Computed values

| compound | space group | method | remark | result |
|---|---|---|---|---|
| V₂Ta₃ | I4/mmm, #139 | r²SCAN | - | volume of the conventional unit cell 161.9 Å³; number of formula units Z 2; volume per atom 16.19 Å³ |
| NaLi2H3 | Immm | r²SCAN | - | volume of the conventional unit cell 122.8 Å³; number of formula units Z 2; volume per atom 10.23 Å³ |
| ZnCu₂O₃ | P-3m1, #164 | r²SCAN | - | volume of the conventional unit cell 56.59 Å³; number of formula units Z 1; volume per atom 9.432 Å³ |
| Bi₃ScSb₂S₉ | P3m1, #156 | r2SCAN+D3(BJ) | - | volume of the conventional unit cell 369.6 Å³; number of atoms in the cell 15 |
| Nb₃SnPb₂O₉ | Cmmm, #65 | r²SCAN | - | volume of the conventional unit cell (Z = 2) 399.5 Å³; volume per atom 13.32 Å³ |
| SiC | C2/m, #12 | PET-OMat-S (machine-learned potential) | - | volume of the conventional unit cell (Z = 8) 175.0 Å³ |
| CrAlPtSe₄ | P3m1, #156 | r2SCAN+rVV10 | - | volume of the conventional unit cell (Z = 3) 443.1 Å³ |
| PtCoRu₂Si₈ | R3m, #160 | MACE-MPA-0 (machine-learned potential) | doubtful: it relaxed to a cell whose proportions differ from the given one's by over 8% | volume of the conventional unit cell (hexagonal axes) 537.9 Å³; number of atoms in the cell 36 |
| Pt₃PdSr₂ | R-3m, #166 | r²SCAN | - | volume of the conventional unit cell (hexagonal axes) 359.8 Å³; number of atoms in the cell 18; volume per atom 19.99 Å³ |
| SnNa₂BeSe₄ | I-42m, #121 | PBEsol | - | volume of the conventional unit cell (Z = 2) 417.3 Å³ |
| Al₃Ni₂Ru₃Ti₂ | P4mm, #99 | PET-OMat-S (machine-learned potential) | - | volume of the conventional unit cell (10 atoms) 135.0 Å³ |
| Ca₃BN₃ | P4/mmm, #123 | r2SCAN+rVV10 | - | volume of the conventional unit cell 101.0 Å³; number of atoms in the cell 7; volume per atom 14.43 Å³ |